First-principles data

At the r2SCAN+DMFT at 600 K with a fixed double counting level, V4SiC3 [P63/mmc] shows a magnetic-ion contribution to the states at the poorer edge of the DMFT gap (0 if there is no gap or a wide band sets it) of 0.00 %. According to r2SCAN+DMFT at 600 K with a fixed double counting, the scandium manganese silicide Sc2Mn3Si [C2] (double counting: fixed, bands: r2scan, kelvin: 600) has a magnetic-ion contribution to the states at the poorer edge of the DMFT gap (0 if there is no gap or a wide band sets it) of 0.00 %. At the r2SCAN+DMFT at 600 K with a fixed double counting level, 1T-chromium diselenide (double counting: fixed, kelvin: 600) shows a magnetic-ion contribution to the states at the poorer edge of the DMFT gap (0 if there is no gap or a wide band sets it) of 0.00 %. According to PBEsol+DMFT at 600 K with a fixed double counting, skutterudite LaFe4As12 has a magnetic-ion contribution to the states at the poorer edge of the DMFT gap (0 if there is no gap or a wide band sets it) of 0.00 %. According to PBEsol+DMFT at 600 K with J = 0.4 eV and a fixed double counting, Heusler Co2TiSn (j: 0.4, double counting: fixed, bands: pbesol, kelvin: 600) has a magnetic-ion contribution to the states at the poorer edge of the DMFT gap (0 if there is no gap or a wide band sets it) of 0.00 %. According to PBEsol+DMFT at 600 K with a fixed double counting, the iron aluminum germanide Fe3Al2Ge [P6_3/mmc] has a magnetic-ion contribution to the states at the poorer edge of the DMFT gap (0 if there is no gap or a wide band sets it) of 0.00 % and an average long-lived magnetic moment of the Fe atoms from DMFT of 1.22 Bohr magnetons. At the PBEsol+DMFT at 600 K with a fixed double counting level, the cobalt nickel silicide CoNiSi [Pnma] shows a magnetic-ion contribution to the states at the poorer edge of the DMFT gap (0 if there is no gap or a wide band sets it) of 0.00 %. According to r2SCAN+DMFT at 600 K with a fixed double counting, the iron aluminum carbide Fe2AlC [P6_3/mmc] (double counting: fixed, bands: r2scan, kelvin: 600) has a magnetic-ion contribution to the states at the poorer edge of the DMFT gap (0 if there is no gap or a wide band sets it) of 0.00 %.